First-principles data

trigonal B2NP (P3m1) (under uniaxial strain of +2.4% in the [1-100] direction) was studied in PBEsol on HSE06 bands+SOC, where its isotropically averaged hole mobility (T = 300 K) equals 418.7 cm2/V·s, its μh along the stress axis at room temperature equals 254.9 cm2/V·s and its mean hole mobility transverse to the applied stress at room temperature equals 500.6 cm2/V·s.